Computed values

- Fe5Ga2Si in I4/mmm: PBEsol+DMFT at 600 K with a fixed double counting DMFT magnetic-ion character of the band-edge states (lesser of the two edge values, 0 if there is no gap or a broad band defines it) 0.00 %
- TiMo4Co3 in #166, j: 0.45, double counting: fixed, kelvin: 600: PBEsol+DMFT at 600 K with J = 0.45 eV and a fixed double counting DMFT magnetic-ion character of the band-edge states (lesser of the two edge values, 0 if there is no gap or a broad band defines it) 0.00 %
- Ti3CrCo4Si4 in #6, double counting: fixed, bands: pbesol, kelvin: 600: PBEsol+DMFT at 600 K with a fixed double counting DMFT magnetic-ion character of the band-edge states (lesser of the two edge values, 0 if there is no gap or a broad band defines it) 0.00 %
- BaSr2Ti2VN6 in #11, double counting: following, bands: r2scan, kelvin: 600: r2SCAN+DMFT at 600 K DMFT magnetic-ion character of the band-edge states (lesser of the two edge values, 0 if there is no gap or a broad band defines it) 0.00 %
- Mn2TiSi in #225, u: 9.2, double counting: fixed, bands: r2scan, kelvin: 600: r2SCAN+DMFT at 600 K with U = 9.2 eV and a fixed double counting DMFT magnetic-ion character of the band-edge states (lesser of the two edge values, 0 if there is no gap or a broad band defines it) 0.00 %
- NbCrSn4 in F222, double counting: fixed, bands: pbesol, kelvin: 600: PBEsol+DMFT at 600 K with a fixed double counting DMFT magnetic-ion character of the band-edge states (lesser of the two edge values, 0 if there is no gap or a broad band defines it) 0.00 %
- Nb2FeC in #166, double counting: fixed, bands: pbesol, kelvin: 600: PBEsol+DMFT at 600 K with a fixed double counting DMFT magnetic-ion character of the band-edge states (lesser of the two edge values, 0 if there is no gap or a broad band defines it) 0.00 %
- cuprous chromite (CuCrO2) in #194: r2SCAN+DMFT at 600 K DMFT magnetic-ion character of the band-edge states (lesser of the two edge values, 0 if there is no gap or a broad band defines it) 26 %
- SrFe5P3 in #63, double counting: fixed, bands: r2scan, kelvin: 600: r2SCAN+DMFT at 600 K with a fixed double counting DMFT magnetic-ion character of the band-edge states (lesser of the two edge values, 0 if there is no gap or a broad band defines it) 0.00 %